{"compound": "C17H15BrO4", "space_group": "P-1, #2", "method": "r2SCAN+rVV10", "number of 4p electrons per bromine atom in filled states": 5.0, "bromine 4p band centre (filled states only, valence band top at zero) [eV]": -1.87}
{"compound": "Li4CoPoO6", "space_group": "C2", "method": "r2SCAN+U", "max. atomic-sphere spin moment ms [μB]": 2.62}